Calculated properties

La2Ag3Au3Al4 [Amm2, orthorhombic] | vdW-DF-C09 | conventional cell volume (Z = 2): 474.2 Å³
ZnZrTe3 [C2/m] | r²SCAN+rVV10 | volume of the conventional unit cell (Z = 4): 612.4 Å³
HfTiSi2O8 [P2, monoclinic] | r2SCAN | cell volume V: 125.5 Å³ | number of formula units Z: 1
PbMg5Se6 [C2/m] | SCAN+rVV10 | unit cell volume: 523.1 Å³ | number of formula units Z: 2